Simulation summary

According to r2SCAN with spin–orbit coupling, n-type carriers in Cd3ZnO4 (space group Cmmm) (remark: The undoped crystal's own electrons and holes change the coefficient by 10 μV/K or more up to 10¹⁸ per cm³ at 300 K, up to 10¹⁹ at 600 K and up to 10¹⁹ at 900 K, and the second set's often at heavier doping and lower temperature too. Those values hang on the gap, and on giving electrons and holes the same relaxation time. r2SCAN usually makes a gap too narrow. HSE06 gives these bands a gap of 0.92 eV) has a Seebeck coefficient at 600 K and a carrier concentration of 1e+18 cm⁻³ of -54 μV/K, a Seebeck coefficient at 600 K and a carrier concentration of 1e+19 cm⁻³ of -91 μV/K and a Seebeck coefficient at 600 K and a carrier concentration of 1e+20 cm⁻³ of -53 μV/K.
At the r2SCAN meta-GGA level, ScAlO3 perovskite shows a theoretical band gap of 5.19 eV.
At the SCAN level, TaAg2Ga3 (space group P4mm) (on the lattice of TaAg2Al3) (remark: doubtful) shows a density of states within about 0.2 eV of the Fermi energy of 0.416 states/eV per atom.
According to r2SCAN+rVV10 with HSE06 band edges, the C_P defect in CuIn3P2Te2 (space group P-4m2) (in the growth regime where the defect forms most readily) has a ΔEf(q = 0) with the Fermi energy at the VBM of 3.03 eV and a ΔEf(q = -1) with the Fermi energy at the VBM of 3.08 eV.
According to r2SCAN meta-GGA, LaAuOTe (space group Cmme) has a F_vib(50 K) of 28 meV per atom, a F_vib(100 K) of 21 meV per atom, a F_vib(298 K) of -41 meV per atom, a F_vib(600 K) of -195 meV per atom and a F_vib(1000 K) of -459 meV per atom.
According to r2SCAN+rVV10, Tl3PbU3Se8 (space group R-3m) has a N(EF) including spin-orbit coupling of 0.31 per eV per atom.
According to r2SCAN meta-GGA, LaAg2As2 (space group I4/mmm) has an electric field gradient Vzz at La of 6.59 ×10²¹ V/m², an asymmetry parameter η of the La EFG tensor of 0.00, a magnitude of the La quadrupole coupling constant of 32.8 MHz, a highest La NQR frequency of 7.03 MHz, an electric field gradient Vzz at Ag of 0.93 ×10²¹ V/m² and an asymmetry parameter η of the Ag EFG tensor of 0.00.
According to r2SCAN meta-GGA, a random solid solution of Te0.167Si2.833N4 (space group P63/m) has an average volume per atom of 10.7 Å³ per atom.
At the MACE-MPA-0 (machine-learned potential) level, W6B3C (space group Amm2) shows a softest optical mode frequency at q = 0 (negative if unstable) of 71.17 1/cm.
At the r2SCAN+rVV10 shifted to the HSE06 gap level, 3R-InSe shows a theoretical absorption onset energy minus bandgap of 0.09 eV, a photon energy hν at the 10 per micron onset of direct absorption of 3.14 eV, an absorption coefficient at 589 nm from direct transitions of 2.6 per μm and an ideal solar cell efficiency for a 0.5 μm thick absorber with direct absorption only of 27.6 %.
At the r2SCAN shifted to the HSE06 gap level, SrAl2(PO4)2F2 (space group P212121) shows a photon energy hν at the 1 per micron onset of direct absorption of 8.27 eV, a theoretical absorption onset energy minus bandgap of 0.78 eV, a photon energy hν at the 10 per micron onset of direct absorption of 9.29 eV, an absorption coefficient at 589 nm from direct transitions of 0.00 per μm and an ideal solar cell efficiency for a 0.5 μm thick absorber with direct absorption only of 0.0 %.
At the r2SCAN meta-GGA level, BaY6Si3B6O24F2 (space group P3m1) (remark: signs depend on the cell's orientation) shows a linear EO (Pockels) coefficient r33 of -3.88 pm/V, a linear EO (Pockels) coefficient r51 of 1.44 pm/V, a linear EO (Pockels) coefficient r13 of 1.13 pm/V and a linear EO (Pockels) coefficient r22 of -0.11 pm/V.
According to r2SCAN meta-GGA, Ca2MnO3 (space group R3m) has a theoretical minimum direct band gap of 2.42 eV.
According to MACE-MPA-0 (machine-learned potential), In5P3As2 (space group C2) has a θD^el of 252.8 K.
At the r2SCAN meta-GGA level, Ba3Y2O5Br2 (space group I4/mmm) shows an electron band mass of 0.64 mₑ.
According to r2SCAN meta-GGA, Heusler NbCo2Al (space group Fm-3m) has a softest optical mode frequency at q = 0 (negative if unstable) of 223.9 1/cm.
According to r2SCAN meta-GGA, Pb2SnO4 (space group P42/mbc) has a Sn 5p PDOS per atom integrated over occupied states of 0.9, a centre of gravity of the occupied Sn 5p states with respect to the top of the valence band of -3.97 eV, an O 2p PDOS per atom integrated over occupied states of 5.0 and a centre of gravity of the occupied O 2p states with respect to the top of the valence band of -2.54 eV.
At the PET-MAD-S 1.6 (machine-learned potential) level, AgGa2S3Br (space group Cm) (at the lattice parameters of AgGa2S3I) shows a bulk modulus B of 31 GPa.
At the r2SCAN meta-GGA level, FeRhAu2 (space group P4mm) shows a plasma energy ħω_p of 5.74 eV, an rms band velocity at the Fermi level of 6.69 ×10⁵ m/s, a product of electrical resistivity ρ and carrier mean free path λ of 11.7 ×10⁻¹⁶ Ω m², a lowest plasma frequency ωp of 5.70 eV, an ωp,max of 5.76 eV and a resistivity–mean free path product along the best axis of 10.7 ×10⁻¹⁶ Ω m².
According to r2SCAN meta-GGA, YAuIn (space group P-62m) has a 1D u_rms(Y) at 298 K of 0.087 Å, a 1D u_rms(Au) at 298 K of 0.094 Å and a 1D u_rms(In) at 298 K of 0.090 Å.
At the r2SCAN meta-GGA level, Y3Rh8Sb4 (space group Fm-3m) shows an average volume per atom of 18.0 Å³ per atom.
At the r2SCAN meta-GGA level, Sc2Ni6Si (space group P-3m1) shows a real part of the dielectric constant at a wavelength of 633 nm of -6.2 and a dielectric loss factor ε″ at 633 nm wavelength of 24.
According to r2SCAN shifted to the HSE06 gap, Nd2ThS5 (space group Pnma) has an index of refraction along a at a wavelength of 589 nm of 2.85, an index of refraction along b at a wavelength of 589 nm of 2.87 and an index of refraction for c-polarized light (589 nm) of 2.82.
At the r2SCAN+U level, BaNiPdO4 (space group Imma) shows a Weiss temperature of 7.9 K.